Simulation summary

We ran DFT (r2SCAN) on Ti3ZnB4 in Pmmm and found that its current spin polarisation (positive for majority spin) is 0.00 %, its min. plasma freq. over all directions is 2.10 eV, its largest principal value of the plasma frequency tensor is 3.28 eV, its ρλ product is 26.5 10⁻¹⁶ Ω m², its resistivity–mean free path product along the most favorable axis is 19.4 10⁻¹⁶ Ω m² and its resistivity–mean free path product along the least favorable axis is 44.6 10⁻¹⁶ Ω m².
When the Bi_Te defect in a sheet of Si2Te (1 out of 8) is calculated with DFT (r2SCAN), the work function Φ is 4.13 eV.
When Ag2HgSiS4 in I-42m is calculated with HSE06 + SOC, the intrinsic Seebeck coefficient at 900 K with DOS scattering is -834 uV/K.
We ran r2SCAN+rVV10 on BeNH in P-3m1 and found that its bulk elastic modulus is 70 GPa.